Computed values

With PBEsol+DMFT, we obtain for trigonal Cs2MoBr6 (P-3m1) an electronic specific-heat coefficient γ of 126.99 mJ/(mol K²).
With PBEsol+DMFT, we obtain for hexagonal V2CN (P-6m2) an electronic specific-heat coefficient γ of 7.336 mJ/(mol K²).
Calculations on tetragonal NdFeSi3 (I4mm) with PBEsol+DMFT yield an electronic specific-heat coefficient γ of 5.295 mJ/(mol K²).
With PBEsol+DMFT, we obtain for tetragonal KRb2MoSe4 (I-42m) an electronic specific-heat coefficient γ of 26.616 mJ/(mol K²).
With PBEsol+DMFT, we obtain for HfNbS4 (P-3m1) (+0.8% uniaxial strain along [1-100]) an electronic specific-heat coefficient γ of 7.524 mJ/(mol K²).
With PBEsol+DMFT, we obtain for tetragonal IrCo (I4_1/amd) an electronic specific-heat coefficient γ of 10.062 mJ/(mol K²).
When unstrained Fe (phase not stated) is measured, the Sommerfeld coefficient is 5 mJ/(mol K²) (1 to 20 K). With PBEsol+DMFT, we obtain for fcc Fe (Fm-3m) (-1.5% uniaxial strain along [110], other dimensions held) an electronic specific-heat coefficient γ of 19.40 mJ/(mol K²).
Calculations on hexagonal TaMnGaC (P-6m2) with PBEsol+DMFT yield an electronic specific-heat coefficient γ of 18.988 mJ/(mol K²).
Calculations on orthorhombic LaTi2B2 (Fmmm) with PBEsol+DMFT yield an electronic specific-heat coefficient γ of 13.145 mJ/(mol K²).
With PBEsol+DMFT, we obtain for rhombohedral CaRhCl6 (R-3) an electronic specific-heat coefficient γ of 29.968 mJ/(mol K²).
Calculations on tetragonal Nb2PtNi (P4/mmm) with PBEsol+DMFT yield an electronic specific-heat coefficient γ of 7.436 mJ/(mol K²).
Calculations on tetragonal BaMnCoP2 (I-4m2) with PBEsol+DMFT yield an electronic specific-heat coefficient γ of 8.695 mJ/(mol K²).
Calculations on tetragonal Co4Ga (I4/m) (under biaxial strain of -3.6% in the (001) plane) with PBEsol+DMFT yield an electronic specific-heat coefficient γ of 53.00 mJ/(mol K²).
Calculations on TaMoW2 (Fm-3m) (on the lattice of TaNbW2) with PBEsol+DMFT yield an electronic specific-heat coefficient γ of 4.552 mJ/(mol K²).
Calculations on tetragonal TaPd (P4/nmm) with PBEsol+DMFT yield an electronic specific-heat coefficient γ of 2.316 mJ/(mol K²).
Calculations on cubic Ta6PdPt (Pm-3) (+1.6% axial strain in the [111] direction) with PBEsol+DMFT yield an electronic specific-heat coefficient γ of 16.712 mJ/(mol K²).
With PBEsol+DMFT, we obtain for tetragonal Co2VSi2 (I4/mmm) an electronic specific-heat coefficient γ of 13.280 mJ/(mol K²).
With PBEsol+DMFT, we obtain for C11b Ti2Pd (+2.25% shear deformation between [100] and [001]) an electronic specific-heat coefficient γ of 5.091 mJ/(mol K²).
With PBEsol+DMFT, we obtain for trigonal NbMo2(10-10) surface (P-3m1) (t_film = 7.8 Å) an electronic specific-heat coefficient γ of 7.680 mJ/(mol K²).
Calculations on TiAu9 (C2/m) with PBEsol+DMFT yield an electronic specific-heat coefficient γ of 12.14 mJ/(mol K²).
Calculations on tetragonal NiAlNO (P4/nmm) with PBEsol+DMFT yield an electronic specific-heat coefficient γ of 5.000 mJ/(mol K²).
Calculations on orthorhombic VRh2 (Fmmm) with PBEsol+DMFT yield an electronic specific-heat coefficient γ of 10.380 mJ/(mol K²).
With PBEsol+DMFT, we obtain for Hf3NbC2N2 (P4/mmm) an electronic specific-heat coefficient γ of 5.952 mJ/(mol K²).
With PBEsol+DMFT, we obtain for cubic HfZrMoIr(110) surface (F-43m) (t_film = 4.6 Å) an electronic specific-heat coefficient γ of 12.700 mJ/(mol K²).
Calculations on orthorhombic Ti3RuPt2Fe3Al3 (Imm2) with PBEsol+DMFT yield an electronic specific-heat coefficient γ of 21.23 mJ/(mol K²).
Calculations on cubic RuCuZn2 (Fm-3m) with PBEsol+DMFT yield an electronic specific-heat coefficient γ of 2.596 mJ/(mol K²).
Calculations on the (111) surface of Rh3Ga (Pm-3m) (13.1 Å film) with PBEsol+DMFT yield an electronic specific-heat coefficient γ of 14.120 mJ/(mol K²).
Calculations on orthorhombic TiAuZnGa (Pmmm) with PBEsol+DMFT yield an electronic specific-heat coefficient γ of 5.844 mJ/(mol K²).
Calculations on tetragonal Ti2CoAl3 (P4/mmm) with PBEsol+DMFT yield an electronic specific-heat coefficient γ of 17.526 mJ/(mol K²).
Calculations on NbPd3 (P63/mmc) with PBEsol+DMFT yield an electronic specific-heat coefficient γ of 6.240 mJ/(mol K²).
Calculations on Cu3Au-type PtNi3 (-1.5% axial strain in the [110] direction) with PBEsol+DMFT yield an electronic specific-heat coefficient γ of 37.464 mJ/(mol K²).
Calculations on orthorhombic MnFe6Al5 (Cmmm) (under biaxial strain of -1% in the (001) plane) with PBEsol+DMFT yield an electronic specific-heat coefficient γ of 138.5 mJ/(mol K²).